First-principles data

Y6SnTe3S2 (C2/m) / r2SCAN+rVV10 / elastic constant (C46): 24.3 GPa
SrLaAuSe2S (Cmcm) / r2SCAN+rVV10 / elastic constant (C44): 16.1 GPa / elastic constant (C55): 28.7 GPa / elastic constant (C66): 33.7 GPa